Computed values

Cl2CrCs2I2 (space group Cmce)
functional: r2SCAN+U+rVV10
mean combined spin moment of each Cr atom and the polarization it induces: 4 μ_B

In2(C2O4)(SeO3)2·4H2O (space group P-1)
functional: r2SCAN+rVV10
mean Bader charge on indium atoms: 2.08 e
mean Bader charge on hydrogen atoms: 0.64 e
mean Bader charge on carbon atoms: 1.75 e
mean Bader charge on selenium atoms: 2.12 e
mean Bader charge on oxygen atoms: -1.22 e

(CH6N3)(BF4) (space group R3m)
functional: r2SCAN+rVV10
average C vibrational frequency ω_av: 1014 cm-1
average H vibrational frequency ω_av: 1717 cm-1
average B vibrational frequency ω_av: 903 cm-1
average N vibrational frequency ω_av: 656 cm-1
average F vibrational frequency ω_av: 345 cm-1

ordered Pd3Te1.5Se0.5 (space group R3)
functional: DFT-HSE06
computed energy gap: 0.00 eV

N3Nb2 (space group Pnma)
functional: DFT-r2SCAN
ΔH_f: -1.13 eV/atom

AgGaZn2 (space group Imm2)
functional: DFT-r2SCAN
interband ε_2 at 3 eV: 11
interband ε_2 at 5 eV: 2.1

In8GaBi2 (space group Immm), (001) surface, 8.1 Å film
functional: DFT-HSE06
remark: doubtful: it includes the strain energy of another functional's geometry
E_surf: 0.43 J/m²

Ag2Se3Sn (space group Imm2), Sr_Ag center
functional: DFT-HSE06
transition level ε(+1/0) measured from the VBM: 0.05 eV
transition level ε(+1/0) measured down from the CBM: 0.06 eV

Hf2N4Zr (space group Cmcm), at T = 300 K
functional: DFT-r2SCAN
cutoff frequency for 50% of the phonon heat transport in 100 nm grains: 120 cm-1
cutoff frequency for 90% of the phonon heat transport in 100 nm grains: 258 cm-1

amorphous As38Sb23Te39
functional: r2SCAN+rVV10
remark: a learned potential made the glass
ρ: 5.580 g/cc
Young's modulus: 22.975 GPa
average CN: 2.687
mean bond distance: 2.712 angstrom
formation energy E_f: 0.073 eV/atom

AgGeO5Sb (space group C2/c), V_Ge center, defect formation energy minimized over growth conditions
functional: r2SCAN with HSE06 band edges
defect formation energy at the valence band maximum (q = -4): 12.23 eV

Cu2GaSr5 (space group I4/mcm)
functional: DFT-r2SCAN
V/N: 33.5 A^3/atom